When Y5Nb2O12 (C2/m) is calculated with r2SCAN and HSE06, the strongest infrared line is 257 cm-1, the strongest infrared line's intensity is 2049 km/mol, the total infrared intensity is 19011 km/mol and the highest polar longitudinal frequency is 759 cm-1.

When MnSbS2Br (C2/m) is calculated with r2SCAN+rVV10 and PBEsol+U, the strongest infrared line is 145 cm-1, the strongest infrared line's intensity is 970 km/mol, the total infrared intensity is 2360 km/mol and the highest polar longitudinal frequency is 335 cm-1.

When NbRhSr₄O₈ (Cmmm, orthorhombic) is calculated with DFT-r2SCAN, the strongest infrared line is 650 cm-1, the strongest infrared line's intensity is 3013 km/mol, the total infrared intensity is 14393 km/mol and the highest polar longitudinal frequency is 781 cm-1.

When NaHF₂ (R3̄m, rhombohedral) is calculated with DFT-r2SCAN, the strongest infrared line is 1425 cm-1, the strongest infrared line's intensity is 4020 km/mol, the total infrared intensity is 4664 km/mol and the highest polar longitudinal frequency is 2123 cm-1.